{"compound": "tetragonal Zn2AsI", "space_group": "#122", "method": "r2SCAN+rVV10", "theoretical min. direct gap (incl. SOC) [eV]": 1.65}
{"compound": "monoclinic Li6I5Br", "space_group": "#12", "method": "r2SCAN+rVV10", "theoretical min. direct gap (incl. SOC) [eV]": 4.55}
{"compound": "orthorhombic PtRb2S2", "space_group": "#36", "method": "r2SCAN+rVV10", "theoretical min. direct gap (incl. SOC) [eV]": 1.91}
{"compound": "Rb2PtCl4F2", "space_group": "I4/mmm", "method": "r2SCAN+rVV10", "theoretical min. direct gap (incl. SOC) [eV]": 1.94}
{"compound": "monoclinic ScMgCuTe3", "space_group": "#11", "method": "r2SCAN+rVV10", "theoretical min. direct gap (incl. SOC) [eV]": 0.46}
{"compound": "rhombohedral Na2RbSbF6", "space_group": "#146", "method": "r2SCAN meta-GGA", "theoretical min. direct gap (incl. SOC) [eV]": 5.11}
{"compound": "monoclinic SnPb2F8", "space_group": "#12", "method": "r2SCAN meta-GGA", "theoretical min. direct gap (incl. SOC) [eV]": 4.63}
{"compound": "tetragonal TaCuAg2Te4", "space_group": "#111", "method": "r2SCAN+rVV10", "theoretical min. direct gap (incl. SOC) [eV]": 1.74}
{"compound": "MgHg2CdS4", "space_group": "I-42m", "method": "r2SCAN+rVV10", "theoretical min. direct gap (incl. SOC) [eV]": 1.10}
{"compound": "K2TiW3O12", "space_group": "R-3m", "method": "r2SCAN meta-GGA", "theoretical min. direct gap (incl. SOC) [eV]": 2.90}
{"compound": "KLi2ScI6", "space_group": "R3", "method": "r2SCAN+rVV10", "theoretical min. direct gap (incl. SOC) [eV]": 2.43}
{"compound": "rhombohedral BiSrBaSbO6", "space_group": "#146", "method": "r2SCAN meta-GGA", "theoretical min. direct gap (incl. SOC) [eV]": 3.04}
{"compound": "monoclinic Sr3UO14Te4", "space_group": "#15", "method": "r2SCAN meta-GGA", "theoretical min. direct gap (incl. SOC) [eV]": 2.09}
{"compound": "KLiHgBr4", "space_group": "P21/m", "method": "r2SCAN+rVV10", "theoretical min. direct gap (incl. SOC) [eV]": 2.51}
{"compound": "tetragonal ZnHgMg2S4", "space_group": "#121", "method": "r2SCAN meta-GGA", "theoretical min. direct gap (incl. SOC) [eV]": 2.17}
{"compound": "Au3TaTe4", "space_group": "P-43m", "method": "r2SCAN+rVV10", "theoretical min. direct gap (incl. SOC) [eV]": 1.47}
{"compound": "orthorhombic BiCaTlO4", "space_group": "#74", "method": "r2SCAN meta-GGA", "theoretical min. direct gap (incl. SOC) [eV]": 1.92}
{"compound": "tetragonal Ba8Sb4OF2", "space_group": "#139", "method": "r2SCAN+rVV10", "theoretical min. direct gap (incl. SOC) [eV]": 0.47}
{"compound": "rhombohedral Bi2CaS4", "space_group": "#166", "method": "r2SCAN+rVV10", "theoretical min. direct gap (incl. SOC) [eV]": 0.84}
{"compound": "trigonal CoSrIO6", "space_group": "#149", "method": "r2SCAN meta-GGA", "theoretical min. direct gap (incl. SOC) [eV]": 2.18}
{"compound": "orthorhombic Sn2Ba5As6", "space_group": "#55", "method": "r2SCAN+rVV10", "theoretical min. direct gap (incl. SOC) [eV]": 0.19}
{"compound": "monoclinic Sn3Ca2SrTe6", "space_group": "#12", "method": "r2SCAN+rVV10", "theoretical min. direct gap (incl. SOC) [eV]": 1.15}
{"compound": "orthorhombic CuLuSrTe3", "space_group": "#63", "method": "r2SCAN+rVV10", "theoretical min. direct gap (incl. SOC) [eV]": 0.93}